DFT results

crystal & symmetry & method & result \\
\hline
ZrTiN2 & P4/mmm & GGA-PBEsol & cell volume 42.76 Å³; number of formula units Z 1; volume per atom 10.69 Å³ \\
AgNb2Se4 & Cmce & r²SCAN & cell volume 1282 Å³; number of atoms in the cell 56; volume per atom 22.90 Å³ \\
Sc6AlN7 & R-3 & optB86b-vdW & cell volume (hexagonal axes, Z = 3) 460.3 Å³ \\
K6(SeO5)(SeO4) & P41212 & r²SCAN & cell volume (Z = 4) 1146 Å³; volume per atom 16.85 Å³ \\
Hf4O & Pm-3m & LDA & cell volume (5 atoms) 85.25 Å³ \\
indium manganite (MnInO3) & P63/mmc & GGA-PBE & cell volume 118.7 Å³; number of formula units Z 2 \\
Ho2TeS2 & Immm & r²SCAN & cell volume (10 atoms) 296.2 Å³; volume per atom 29.62 Å³ \\
Mn2FeNi & I-4m2 & MEAM (force field) & cell volume (Z = 2) 95.56 Å³ \\